Computed values

* La4Ir2Au5 (P2/m, No. 10): r2SCAN colour parameter L* 75, color coordinate a* 3, b* (CIELAB color) 1, CIELAB chroma C* 3